Simulation summary

Task: estimate the r2SCAN+U result for FeAlIrO6 in P-31c.
Answer: elastic modulus c11 374 GPa, elastic modulus c12 143 GPa, elastic modulus c13 126 GPa, elastic modulus c33 249 GPa, elastic modulus c44 104 GPa and elastic modulus c15 -15.0 GPa

Task: estimate the r2SCAN result for Mn3Sc2 in Cmce, orthorhombic.
Answer: elastic modulus c11 96.4 GPa, elastic modulus c12 50.1 GPa, elastic modulus c13 36.0 GPa, elastic modulus c22 79.4 GPa, elastic modulus c23 37.5 GPa and elastic modulus c33 94.8 GPa